First-principles data

Formula	Space group	Case	expt.	Functional	Defect formation enthalpy ΔH_f [eV]
germanium-I	-	V(Ge)[0], at the Ge-rich extreme	Ge (Fd-3m): vacancy formation energy = 2 eV (from quenched-in acceptor attributed to vacancy, quenching)	r2SCAN meta-GGA	2.74
Pd7Pt2	P-31m, no. 162	V(Pt)[0], 27-site supercell, μ_Pd at the Pd-rich limit	-	r2SCAN meta-GGA	1.28